First-principles data

Hf2CrCN2 [I4/mmm] was studied in PBEsol (remark: not the ground state), where its net magnetic moment equals 2.18 μB per formula unit. Within r2SCAN+rVV10, CaPb₂Cl₆ [#71] is found to have a net magnetic moment of 0.00 μB per formula unit. In₂Ta₃Se₆ [#187] was studied in rev-vdW-DF2, where its net magnetic moment equals 0.00 μB per formula unit. In₂CoSn [#194] was studied in r2SCAN+SOC (remark: another spin order may be lower), where its net magnetic moment equals 1.18 μB per formula unit. Within r2SCAN+U, KPbPuBr₆ [#102] is found to have a net magnetic moment of 5.00 μB per formula unit. Li₃CuInSn₂ [#160] was studied in r2SCAN, where its net magnetic moment equals 0.00 μB per formula unit. Within r2SCAN, LiZr₂Ge₂ [#127] is found to have a net magnetic moment of 0.00 μB per formula unit. Zr₃TiIn₄Si₆Te₂ [#38] was studied in r2SCAN, where its net magnetic moment equals 0.00 μB per formula unit. OsTa₃Se₂ [#99] was studied in r2SCAN+rVV10, where its net magnetic moment equals 0.00 μB per formula unit. zinc aluminum telluride [#20] was studied in r2SCAN, where its net magnetic moment equals 0.00 μB per formula unit. Within r2SCAN, cobalt phosphorus trisulfide [#12] is found to have a net magnetic moment of 0.00 μB per formula unit. Within r2SCAN, CaSc₅Mn₃ [#11] (remark: the magnetic order is undecided) is found to have a net magnetic moment of 0.00 μB per formula unit. Within HSE06+D3, HfSeS [#160] is found to have a net magnetic moment of 0.00 μB per formula unit. Within PBE, Ce₁₅B₈N₂₅ [#167] is found to have a net magnetic moment of 3.14 μB per formula unit. Within r2SCAN, V₇Fe₆ [#166] is found to have a net magnetic moment of 8.83 μB per formula unit. beta-niobium oxynitride was studied in r2SCANh, where its net magnetic moment equals 0.00 μB per formula unit. In₇TiAs₈S₃₂ [#82] was studied in r2SCAN+rVV10 (remark: the magnetic order is undecided), where its net magnetic moment equals 1.00 μB per formula unit. Within r2SCAN, V₃Pd [#225] (remark: the magnetic order is undecided) is found to have a net magnetic moment of 1.14 μB per formula unit. NiPd₅As [#123] was studied in r2SCAN, where its net magnetic moment equals 0.00 μB per formula unit. NiCoO₃ [#148] was studied in r2SCAN, where its net magnetic moment equals 1.0 μB per formula unit. Ti5C4O [I4/m] was studied in r2SCAN, where its net magnetic moment equals 0.00 μB per formula unit. CrCu₃ [#59] was studied in MS0, where its net magnetic moment equals 0.00 μB per formula unit. Rb₃PdH₃ [#123] was studied in r2SCAN+rVV10, where its net magnetic moment equals 0.00 μB per formula unit. Na₂MgSi₃O₈ [#4] was studied in HSE06, where its net magnetic moment equals 0.00 μB per formula unit.